crystal, symmetry, theory, color coordinate L*, a*, CIE 1976 b* coordinate, colour coordinate C* (CIELAB)
Al2GaAg2, #164, DFT-r2SCAN, 95, -1, 1, 1
SnAuTb, #186, DFT-r2SCAN, 80, -1, 1, 1